Calculated properties

| Crystal | Symmetry | Theory | Remark | Result |
|---|---|---|---|---|
| CrS$_3$ | Pnnm, No. 58 | r2SCAN meta-GGA | - | total magnetic moment 0.00 μB per formula unit |
| sinhalite (MgAlBO$_4$) | - | r2SCAN+rVV10 | - | magnetic moment per formula unit 0.00 μB |
| YPuO5 | C2/c | r2SCAN meta-GGA | - | net magnetic moment 0.00 μB/formula unit |
| Cs4FeRuO6 | Amm2 | r2SCAN+U | the magnetic order is undecided | net magnetic moment 6.0 μB/formula unit |
| Fe$_3$Cd | Cmmm, No. 65 | r2SCAN meta-GGA | doubtful: a reported test of magnetic order or of stability may not show what is said of it; another spin order may be lower | total magnetic moment 8.12 μB per formula unit |
| Ru2Co2Ni | P2/m | r2SCAN meta-GGA | another spin order may be lower | net moment per formula unit 4.77 μB |
| Sm$_3$NbO$_7$ | P2$_1$/c, No. 14 | r2SCAN meta-GGA | 4f moments left out | magnetic moment 0.00 μB/formula unit |
| RbCuSc2O4 | P-6m2 | HSE06 hybrid DFT | - | M$_{tot}$ per f.u. 0.00 μB |
| SrCaRu$_2$O$_6$ | I$\bar{4}$2m, No. 121 | HSE06+D3(BJ)-ATM | another spin order may be lower | total magnetic moment 4.0 μB per formula unit |
| BaNiSn$_3$ | I4mm, No. 107 | DFT (PBEsol) | - | total spin moment per formula unit 0.00 μB |
| Na$_3$AlP$_2$ | Ibam, No. 72 | LAK | - | total spin moment 0.00 μB/formula unit |
| Fe$_3$N$_2$ | Pnma, No. 62 | r2SCAN meta-GGA | - | magnetic moment 8.35 μB per formula unit |
| Li$_2$AgCl$_3$ | P$\bar{3}$m1, No. 164 | r2SCAN meta-GGA | - | net moment 0.00 μB/formula unit |
| gamma-TiAl | P4/mmm, No. 123 | vdW-DF-cx | - | net magnetic moment 0.00 μB/formula unit |
| Rb$_3$TbI$_6$ | C2, No. 5 | r2SCAN+rVV10 | 4f moments left out | magnetic moment 0.00 μB per formula unit |
| FeAg$_2$Cu | P4/mmm, No. 123 | HSE06 hybrid DFT | another spin order may be lower | M$_{tot}$ per f.u. 3.31 μB |
| OsSe2Br12 | C2/m | rVV10 | other calculations of this phase find no net moment | net moment per formula unit 2.00 μB |
| CuBe$_3$AlO$_5$ | R3m, No. 160 | r2SCAN+U | - | magnetic moment per formula unit 0.00 μB |
| Mn$_2$GeO$_4$ | I$\bar{4}$2d, No. 122 | DFT (PBEsol) | - | magnetic moment per formula unit 0.00 μB |
| FePt$_2$Cu | Pmmm, No. 47 | r2SCAN meta-GGA | - | magnetic moment 4.0 μB/formula unit |
| Be$_2$Am$_2$SiO$_7$ | P$\bar{4}$2$_1$m, No. 113 | r2SCAN meta-GGA | - | total spin moment 0.00 μB/formula unit |
| Mn$_5$Ga$_3$Al$_2$ | C2/m, No. 12 | DFT (PBE) | another spin order may be lower | total spin moment per formula unit 12.17 μB |
| Co2PtNiAl2 | P4mm | r2SCAN meta-GGA | another spin order may be lower | net moment 1.57 μB/formula unit |
| BiCuS | P1, No. 1 | r2SCAN meta-GGA | - | total spin moment per formula unit 0.00 μB |